Computed values

DFT-PBEsol gives Y2NbVO8 in I-4 a unit cell volume of 286.4 Å³, a number of formula units Z of 2 and a volume per atom of 11.93 Å³.
DFT-r2SCAN gives Y3Co2Sn3 in Cmcm, orthorhombic a unit-cell volume of 718.4 Å³ and a number of atoms in the cell of 32.